Simulation summary

Formula  Space group  Case  Functional  Mean bond length at the S site for 3-fold coordination [angstrom]  Mean bond length at the Se site for 3-fold coordination [angstrom]
Co2V2Se3S3  #6  1 + 1 superlattice  DFT (r2SCAN)  2.294  2.395